First-principles data

Within DFT-PBEsol, cubic Rh3IrMo12 (space group Fm-3) is found to have a unit cell volume (64 atoms) of 959.6 Å³.